| Formula | Symmetry | Functional | Theoretical band gap E_g [eV] | observed |
|---|---|---|---|---|
| PbPtI₆ | C2/c | hybrid DFT (HSE06) | 1.1 | - |
| Ba₃TaCuAs₄ | Pnma | hybrid DFT (HSE06) | 1.6 | - |
| (C₂H₁₀N₂)(Br₂)Br₂ | C2/c | r2SCAN+rVV10 | 2.5 | - |
| CsPt₂Se₃ | R3̄m | hybrid DFT (HSE06) | 1.8 | - |
| Ba2SrPb2O7 | Cmc21 | DD-r2SCANH with spin-orbit coupling | 2.4 | - |
| UOBr₄ | I4/m | hybrid DFT (HSE06) | 2.2 | - |
| RhPdP₃Se | Pc | DFT (r2SCAN) | 0.1 | - |
| zinc-blende ZnSe | F4̄3m | GW (G0W0@PBE) | 2.4 | band gap 2.67 eV (cubic, 300 K) |